crystal & symmetry & method & shortest bond length from P to its first coordination sphere [angstrom] & longest P bond length in the first coordination shell [angstrom] \\
\hline
Ga2Al6N6AsP & Cm & r2SCAN meta-GGA & 2.228 & 2.286 \\